Formula; Space group; Method; Result
Cs2GeF6; Fm-3m, No. 225; PET-MAD-S 1.6+D3(BJ) (machine-learned potential); unit-cell volume (36 atoms) 707.7 Å³
LaNi3Ir2; Cmmm, No. 65; DFT-r2SCAN; unit-cell volume (12 atoms) 184.7 Å³